Calculations on CsPb₂O₄ in R3m with r2SCAN yield a volume of the unit cell (hexagonal axes) of 854.7 Å³, a number of atoms in the cell of 42 and a volume per atom of 20.35 Å³.

Calculations on CsKTl₂Se₄ in I4 with r2SCAN yield a unit cell volume of 1554 Å³ and a number of formula units Z of 6.

Calculations on TlCdO₂Cl in C2/m with HSE06 yield a volume of the conventional unit cell (Z = 4) of 382.8 Å³.

With rev-vdW-DF2, we obtain for Al₂B₂N₃P in Pmm2 a unit cell volume (Z = 1) of 100.4 Å³.